Computed values

Compound  Symmetry  System  Method  E_ads of OH (HSE06+D4) [eV]
Ca1 O12 Pb2 Sn1 Tl1 V3(001)  P1̄  slab: large  the study of adsorption in HSE06+D4 (starting from r2SCAN's structures)  1.42